DFT results

orthorhombic WMn4B2 [Cmmm] by r2SCAN -> unit cell volume 149.2 Å³, number of atoms in the cell 14, volume per atom 10.66 Å³
VNiSi [Imma] by r2SCAN -> unit cell volume (Z = 4) 139.2 Å³, volume per atom 11.60 Å³
GeSiCSn [Pmm2] by PET-OMat-S (machine-learned potential) -> unit cell volume (4 atoms) 75.31 Å³
orthorhombic Ba3ZrNb2O9 [Cmmm] by SevenNet-0 (machine-learned potential) -> unit cell volume (30 atoms) 440.7 Å³, volume per atom 14.69 Å³
triclinic LiAgCdSiSe3Te [P1] by PBEsol -> unit cell volume (Z = 1) 203.5 Å³
spinel cadmium ferrite [Fd-3m] by HSE06 -> unit cell volume 661.4 Å³, number of formula units Z 8
monoclinic NiRu2Pt8 [C2/m] by r2SCAN -> unit cell volume (22 atoms) 322.3 Å³
α-germanium nitride by PBE -> unit cell volume (Z = 4) 357.7 Å³
monoclinic Ba2Y2Zn8O13 [Cm] by r2SCAN -> unit cell volume 711.0 Å³, number of formula units Z 2
trigonal In6AsP5 [P31m] by HSE06 -> unit cell volume 313.3 Å³, number of atoms in the cell 12, volume per atom 26.11 Å³
rhombohedral Ga3AlP2Sb2 [R3m] by SevenNet-0 (machine-learned potential) -> unit cell volume (hexagonal axes) 603.5 Å³, number of formula units Z 3
trigonal Hg3As2O6 [P-31m] by r2SCAN+rVV10 -> unit cell volume 209.9 Å³, number of atoms in the cell 11